According to r2SCAN meta-GGA, orthorhombic V12IrAl3 (Pmmm, No. 47) has a density of states at the Fermi energy including spin-orbit interaction of 1.18 per eV per atom and a SOC-corrected cohesive energy of 4.83 eV/atom.
According to r2SCAN meta-GGA, orthorhombic Ca3Pt3Cu (Cmcm, No. 63) has a density of electronic states at ε_F of 0.38 per eV per atom.
According to r2SCAN+rVV10, monoclinic Sr6PtN (C2/m, No. 12) has a net μ_spin (SOC) of 0.05 μB per formula unit.
At the r2SCAN and r2SCAN+rVV10 level, tetragonal Ba2OTe (P4/nmm, No. 129) shows a high-frequency relative permittivity of 4.88, an ε_0 − ε_∞ of 10.0, a refractive index of 2.21, a double refraction of 0.074, a reflectance in the transparent region below the gap of 0.142 and a clamped-ion polarisability of 17.1 Å³ per formula unit.
According to r2SCAN meta-GGA, tetragonal LaNiRhSn2 (P4/nmm, No. 129) (remark: metallic, and in good metals electrons carry most of the heat) has a ratio of bulk modulus to shear modulus of 2.32, a longitudinal sound velocity of 4.50 km/s, a shear-wave speed c_s of 2.35 km/s, a Debye-averaged speed of sound of 2.63 km/s, a characteristic Debye temperature Θ of 284 K and a κ_min of 0.68 W/m·K.
At the r2SCAN+rVV10 level, triclinic Mg3InBi (P-1, No. 2) shows a density of electronic states at ε_F of 0.37 per eV per atom.
According to DFT (PBEsol), orthorhombic ordered In0.6Al0.4As (Imm2, No. 44) has a harmonic average of the effective mass of holes over crystal directions of 0.083 m_e, a modulus of rigidity (Hill average) of 31.28 GPa, a VRH-averaged elastic modulus E of 80.31 GPa, a Hill-averaged Poisson ratio of 0.284 and a theoretical Vickers hardness (H_v, empirical model) of 4.723 GPa.
At the r2SCAN meta-GGA level, monoclinic Ca3Ce2NpN6 (C2/m, No. 12) shows an unsigned on-site spin magnetic moment (Np, w/ SOC) of 2.40 Bohr magnetons and a net μ_spin (SOC) of 2.83 μB per formula unit.
At the the study of a defect in DD-RSH-CAM (with r2SCAN+rVV10's lattice and size correction) level, Cu in an interstitial position (Cu_i) in hexagonal ZnTe (P63mc, No. 186) shows a DD-RSH-CAM donor ionization energy of 0.71 eV, an E_A − E_VBM of the defect (DD-RSH-CAM) of 2.45 eV and a depth of the deepest CTL from the closest band edge (DD-RSH-CAM functional) of 0.71 eV.
At the r2SCAN meta-GGA level, Hf2Co2Zn3 (C2/m) shows an EFG tensor eigenvalue V_zz for Hf of 16.1 ×10²¹ V/m², an EFG asymmetry parameter η at the Hf site of 0.11, an abs(C_Q) for Hf of 1312 MHz, a highest ν_NQR(Hf) of 281 MHz, an EFG tensor eigenvalue V_zz for Co of 2.83 ×10²¹ V/m² and an EFG asymmetry parameter η at the Co site of 0.12.
At the SCAN level, cubic MnCoNiTl (F-43m, No. 216) (on the lattice of MnCoNiSn) shows a net magnetization of 1.37 Bohr magnetons per atom.
According to r2SCAN meta-GGA, monoclinic Ga3Sn4 (C2/m, No. 12) has a shear modulus μ of 20.4 GPa, an E-modulus of 54.5 GPa, a lateral contraction ratio ν of 0.34, a ρ of 6.73 g/cc, a bulk modulus B of 55.4 GPa and an elastic anisotropy (universal index) of 4.1.
According to r2SCAN meta-GGA, trigonal ordered K1.5Na0.5MoO4 (P-3m1, No. 164) has a band gap pressure coefficient of -15.6 meV/GPa, a theoretical ∂E_g/∂(ln V) of 0.49 eV, a theoretical change in the smallest direct energy gap per unit volumetric strain of 0.29 eV and a bulk modulus B of 31.4 GPa.
According to r2SCAN meta-GGA, monoclinic La4CuIn (C2/c, No. 15) has a σ_abs/V for a small spherical nanoparticle in water at λ = 400–700 nm of 20 μm²/μm³ and a σ_abs/V for a small spherical nanoparticle in water at λ = 700–1350 nm of 4.1 μm²/μm³.
At the AM05 level, VRu2Si (Fm-3m) (remark: not the ground state) shows a net magnetization of 0.20 Bohr magnetons per atom.
According to r2SCAN meta-GGA, SrGeSeO6 (P312) has a root-mean-square displacement of Sr along one axis at 0 K of 0.041 Å, a root-mean-square displacement of Ge along one axis at 0 K of 0.034 Å, a root-mean-square displacement of Se along one axis at 0 K of 0.032 Å and a root-mean-square displacement of O along one axis at 0 K of 0.053 Å.